{"compound": "Ge2SeS", "space_group": "R3m", "method": "r²SCAN", "remark": "signs depend on the cell's orientation", "second-harmonic coefficient (d33) [pm/V]": -88.7, "second-harmonic coefficient (d22) [pm/V]": 32.0, "second-harmonic coefficient (d31) [pm/V]": -5.84}
{"compound": "Fm-3m Ir(111) on P-3m1 PtTe2(0001)", "method": "r2SCAN+rVV10", "work of separation [J/m²]": 2.02, "shortest distance across [Å]": 2.57, "contact potential [eV]": 1.15}
{"compound": "Ta4HfB6", "space_group": "Cmmm", "method": "r²SCAN", "bulk modulus [GPa]": 291}
{"compound": "Al2Ir2Fe2MnTi", "space_group": "C2", "method": "r²SCAN", "sizes of spin moments (with spin-orbit coupling, Mn) [μB]": 3.41, "sizes of spin moments (with spin-orbit coupling, Fe) [μB]": 2.21}
{"compound": "Hf2CN4", "space_group": "P-3m1", "system": "Ni substituting for Hf", "method": "r2SCAN with HSE06 band edges", "transition level below conduction band (+2/+1) [eV]": 3.36, "transition level below conduction band (+1/0) [eV]": 3.18, "transition level above valence band (0/-1) [eV]": 1.05, "transition level below conduction band (0/-1) [eV]": 2.50}
{"compound": "TiAl (110)/tetragonal BaTiO3 (100)", "method": "r2SCAN+rVV10 with HSE06 band edges", "remark": "this method failed a lab check: a barrier's change between two metals on one substrate", "electron barrier [eV]": 0.17, "hole barrier [eV]": 3.11}
{"compound": "Bi6SnLa2", "space_group": "C2/m", "method": "r2SCAN+rVV10", "elastic constant (C11) [GPa]": 49.6, "elastic constant (C12) [GPa]": 30.9, "elastic constant (C13) [GPa]": 23.0, "elastic constant (C22) [GPa]": 72.1, "elastic constant (C23) [GPa]": 43.5, "elastic constant (C33) [GPa]": 71.2}
{"compound": "Ba2YRuO6", "space_group": "Fm-3m", "method": "r²SCAN", "net magnetic moment [μB/atom]": 0.00}
{"compound": "wurtzite InP", "method": "MACE-MPA-0 (machine-learned potential)", "lowest optical phonon at the zone centre (negative if imaginary) [cm⁻¹]": 59.35}
{"compound": "Hf4RuCu", "space_group": "P4/mmm", "method": "r²SCAN", "formation energy [eV/atom]": -0.32}
{"compound": "AgFe(CO3)2", "space_group": "R-3", "system": "at 600 K", "method": "r2SCAN+U", "median speed (heat carriers along the worst direction) [km/s]": 1.7, "median lifetime (heat carriers along the worst direction) [ps]": 5.0}
{"compound": "V2PtSi2", "space_group": "P4/mbm", "method": "r²SCAN", "sizes of spin moments (with spin-orbit coupling, V) [μB]": 1.71}
{"compound": "Sr12Ag5In", "space_group": "Immm", "method": "r²SCAN", "mean Bader basin volume (Sr) [Å³]": 30.5, "mean Bader basin volume (Ag) [Å³]": 48.9, "mean Bader basin volume (In) [Å³]": 76.4}
{"compound": "RuSi2", "space_group": "Cmce", "method": "r²SCAN", "formation energy [eV/atom]": -0.57, "expt.": "RuSi2 (phase not stated): formation enthalpy -16 kcal/mol (298 K)"}
{"compound": "FeCs3Br5", "space_group": "I4/mcm", "method": "r2SCAN+U+rVV10", "Curie Weiss temperature [K]": -0.12}
{"compound": "Mg3CaSi3O10", "space_group": "P-1", "method": "r²SCAN", "mean Bader basin volume (Ca) [Å³]": 11.6, "mean Bader basin volume (Mg) [Å³]": 4.6, "mean Bader basin volume (Si) [Å³]": 2.8, "mean Bader basin volume (O) [Å³]": 14.7}
{"compound": "C8H20Cl3NPd", "space_group": "Immm", "method": "r2SCAN+rVV10", "mean electron effective mass [m_e]": 19.00}
{"compound": "Ru2MgY2", "space_group": "P4/mbm", "method": "r²SCAN", "mean Bader charge (Y) [e]": 1.53, "mean Bader charge (Mg) [e]": 1.38, "mean Bader charge (Ru) [e]": -2.22}
{"compound": "perovskite Fe4Cu3BiO12", "method": "r²SCAN", "density [g/cm³]": 6.89, "energy above competing phases [meV/atom]": 18, "cohesive energy [eV/atom]": 4.57, "states at Fermi level [per eV per atom]": 0.16}
{"compound": "VTa9O25", "space_group": "I-4", "system": "N substituting for O, 8g site at (0.06, 0.43, 0.49)", "method": "r2SCAN with HSE06 band edges", "remark": "further charges may be stable", "zero phonon line (electron capture at charge 0) [eV]": 2.30, "relaxation energy (electron capture at charge 0) [eV]": 1.13, "mean phonon energy (electron capture at charge 0) [meV]": 73, "lower bound on the Huang Rhys factor (electron capture at charge 0)": 15.4, "classical barrier to nonradiative capture (electron capture at charge 0) [eV]": 0.30, "emission peak if radiative (electron capture at charge 0) [eV]": 1.16}
{"compound": "Zr2AgF11", "space_group": "Ibam", "method": "r2SCAN shifted to the HSE06 gap", "refractive index at 589 nm (along a)": 1.50, "refractive index at 589 nm (along b)": 1.75, "refractive index at 589 nm (along c)": 1.82}
{"compound": "pyrite-type PbO2", "space_group": "Pa-3", "system": "[001] axis strained uniaxially by +4.5%", "method": "optB86b-vdW", "theoretical band gap [eV]": 0.00, "expt.": "unstrained PbO2 (β, P42/mnm): optical gap 1.7 eV"}
{"compound": "InAs/MgSeTe (Te content 12.5%) grown on InAs(110)", "method": "HSE06+SOC", "hole barrier from the first layer into the second [eV]": 1.396, "theoretical first layer's gap [eV]": 0.300, "theoretical second layer's gap [eV]": 2.948}
{"compound": "NaVTeO5", "space_group": "P21/c", "method": "r²SCAN", "energy above hull [meV/atom]": 0.0, "cohesive energy [eV/atom]": 4.75, "density [g/cm³]": 4.22, "formation energy with spin-orbit coupling [eV/atom]": -1.962}